Computed values

At the SevenNet-l3i5 (machine-learned potential) level, SnGeSi (P3m1) (+1% biaxial strain in the (0001) plane) (remark: without LO-TO splitting) shows a highest phonon wavenumber at q = 0 (without LO–TO splitting) of 396 cm^-1.
According to HSE06 hybrid DFT, Pd3Ag2Sn (P2/m) has an average DOS within approximately ±0.4 eV of the Fermi level of 0.243 states/eV per atom.